Simulation summary

## tetragonal LuNi₂Si₂ (I4/mmm, no. 139)
r²SCAN results
mean Lu Bader volume: 13.8 Å³
mean Ni Bader volume: 13.7 Å³
mean Si Bader volume: 15.1 Å³